orthorhombic CoRh2Ir (Pmmm, No. 47) by r²SCAN -> energy above hull 58 meV/atom, cohesive energy 5.65 eV/atom, states at Fermi level 1.15 per eV per atom, unenhanced Sommerfeld coefficient 10.88 mJ/(mol K²), density 14.29 g/cm³, formation energy with spin-orbit coupling 0.021 eV/atom
MgV3N (Pm-3m) by PBEsol+DMFT -> electronic heat capacity coefficient γ 38.410 mJ/(mol K²)
tetragonal Hf2NbPt (P4/mmm, No. 123) by r²SCAN -> energy above hull 52 meV/atom, cohesive energy 6.79 eV/atom, states at Fermi level 0.78 per eV per atom, unenhanced Sommerfeld coefficient 7.32 mJ/(mol K²), density 14.24 g/cm³, formation energy with spin-orbit coupling -0.579 eV/atom
trigonal dicobalt carbide (Co2C) (P-31m, No. 162), on the lattice of Co2N by PBEsol+DMFT -> electronic heat capacity coefficient γ 10.185 mJ/(mol K²)
AgScTe2 (P-421m) by r2SCAN+rVV10 -> isochoric heat capacity (50 K) 48.0 J/(mol K), isochoric heat capacity (100 K) 78.4 J/(mol K), isochoric heat capacity (200 K) 93.2 J/(mol K), isochoric heat capacity (298 K) 96.8 J/(mol K), isochoric heat capacity (600 K) 99.2 J/(mol K), isochoric heat capacity (1000 K) 99.6 J/(mol K)
tetragonal HfMoSi4 (P4/mmm, No. 123), (110) slab, 4.5 Å film by PBEsol+DMFT -> electronic heat capacity coefficient γ 6.594 mJ/(mol K²)
Cu3HfTe4 (P-43m) by r2SCAN+rVV10 -> energy above hull 50 meV/atom, cohesive energy 4.01 eV/atom, states at Fermi level 0.68 per eV per atom, unenhanced Sommerfeld coefficient 12.72 mJ/(mol K²), density 7.06 g/cm³, formation energy with spin-orbit coupling -0.376 eV/atom
CdInAsS (P3m1) by r2SCAN+rVV10, quasi-harmonic to first order, at constant pressure, with the electrons' part, if any -> heat capacity at constant pressure at 300 K by r2SCAN 94.4 J/(mol K)
hexagonal Zr3PdAl3Ge2 (P-62m, No. 189) by r²SCAN -> energy above hull 70 meV/atom, cohesive energy 5.14 eV/atom, states at Fermi level 0.56 per eV per atom, unenhanced Sommerfeld coefficient 11.88 mJ/(mol K²), density 6.40 g/cm³
VFe3Si2 (P-3m1) by r²SCAN -> energy above hull 18 meV/atom, cohesive energy 4.99 eV/atom, states at Fermi level 0.25 per eV per atom, unenhanced Sommerfeld coefficient 3.60 mJ/(mol K²), density 7.07 g/cm³
In2Te5 (I4/m) by GGA-PBEsol -> lowest optical phonon at the zone centre (negative if imaginary) 39.38 cm⁻¹, mean linear thermal expansion coefficient at 300 K 11.38 10⁻⁶/K, thermal expansion coefficient across the c axis at 300 K 9.684 10⁻⁶/K, thermal expansion coefficient along the c axis at 300 K 14.77 10⁻⁶/K, mean Grüneisen parameter at 300 K 0.550, heat capacity at constant pressure at 300 K 171.71 J/(mol K)
tetragonal BaZnAs2 (I4/mmm, No. 139) by r2SCAN+rVV10 -> energy above hull 59 meV/atom, cohesive energy 3.35 eV/atom, states at Fermi level 0.13 per eV per atom, unenhanced Sommerfeld coefficient 1.20 mJ/(mol K²), density 5.96 g/cm³
cubic W2Ru6B (Fm-3m, No. 225) by r²SCAN -> energy above hull 20 meV/atom, cohesive energy 6.76 eV/atom, states at Fermi level 0.38 per eV per atom, unenhanced Sommerfeld coefficient 8.10 mJ/(mol K²), density 13.65 g/cm³, formation energy with spin-orbit coupling -0.102 eV/atom
rhombohedral Ag6SiF12 (R-3, No. 148) by r²SCAN -> energy above hull 9 meV/atom, cohesive energy 3.53 eV/atom, states at Fermi level 0.40 per eV per atom, unenhanced Sommerfeld coefficient 18.1 mJ/(mol K²), density 5.49 g/cm³
tetragonal Cu4Au (I4/m, No. 87) by r²SCAN -> energy above hull 10 meV/atom, cohesive energy 3.82 eV/atom, states at Fermi level 0.28 per eV per atom, unenhanced Sommerfeld coefficient 3.25 mJ/(mol K²), density 11.76 g/cm³, formation energy with spin-orbit coupling -0.033 eV/atom
Cs2SrPuO6 (Fm-3m) by r²SCAN -> vibrational entropy (50 K) 37 J/(mol K), vibrational entropy (100 K) 106 J/(mol K), vibrational entropy (200 K) 218 J/(mol K), vibrational entropy (298 K) 299 J/(mol K), vibrational entropy (600 K) 460 J/(mol K), vibrational entropy (1000 K) 584 J/(mol K)